Computed values

HSE06 hybrid DFT predicts that T-yttrium niobate has a volume of the conventional unit cell (24 atoms) of 294.9 Å³.
HSE06+D3 gives L12 LaPd3 a volume of the conventional unit cell (4 atoms) of 69.60 Å³.
HSE06+D3 gives C8H12Cl4N4O2V2 [No. 2] a volume of the conventional unit cell (32 atoms) of 436.6 Å³.
MACE-MPA-0+D3(BJ) (machine-learned potential) gives Sn3ZnO4 [No. 25] a volume of the conventional unit cell (Z = 1) of 143.9 Å³.
HSE06 hybrid DFT predicts that ZrTi2N [C2/m] has a unit-cell volume of 119.9 Å³, a number of atoms in the cell of 8 and a volume per atom of 14.99 Å³.
r2SCAN meta-GGA predicts that NiAs-type AlAs [P63/mmc] has a unit-cell volume (4 atoms) of 72.32 Å³.
HSE06 hybrid DFT predicts that Nb3Pd2Al3 [P-62m] has a conventional cell volume of 133.9 Å³ and a number of atoms in the cell of 8.
r2SCAN+rVV10 predicts that La8Te4SeS3 [No. 166] has a unit cell volume (hexagonal axes, 48 atoms) of 1427 Å³ and a volume per atom of 29.72 Å³.